CuC6O6S2F4·6H2O [P-1, triclinic]; HSE06; theoretical band gap 4.16 eV
Ge4S5Te3 [P3m1, trigonal]; HSE06+D3(BJ); theoretical band gap 0.00 eV
Mg2CdSb2 [Ibca, orthorhombic]; r²SCANh; theoretical band gap 1.19 eV
ZnInGaS4 [I-4, tetragonal]; GW (G0W0 from r²SCAN); theoretical band gap 3.47 eV
Fr2KHoCl6 [Fm-3m]; r²SCAN+rVV10 (remark: 4f levels left out); theoretical band gap 5.71 eV
SrCaRh4 [F-43m, cubic]; HSE06; theoretical band gap 0.00 eV
La4SnTe2Se [P2/m, monoclinic]; HSE06; theoretical band gap 0.00 eV
Fr2MnCl5 [I4mm, tetragonal]; r²SCAN+U+rVV10; theoretical band gap 0.95 eV
defect stannite HgIn2Te4; optB88-vdW; theoretical band gap 0.29 eV; vs observed: band gap = 0.9 eV (defect stannite, single crystal, 300 K, direct, E perpendicular to c, electroreflectance)
Hg3TeSe2 [Cmc21, orthorhombic], -3% [001] uniaxial strain; Hartree-Fock; theoretical band gap 5.73 eV
Ba2La2O5 [P-3m1]; r²SCAN+rVV10; theoretical band gap 2.99 eV
SrYO [C2/m]; HSE06; theoretical band gap 0.00 eV
MgCd5S4Te2 [Cm]; HSE06; theoretical band gap 1.67 eV
La2MgMnO6 [R-3, rhombohedral]; HSE06; theoretical band gap 4.03 eV
K3La2TbSe6 [C2/m, monoclinic]; r²SCAN+rVV10 (remark: 4f levels left out); theoretical band gap 2.47 eV
YHBr3 [P2/c]; HSE06; theoretical band gap 5.11 eV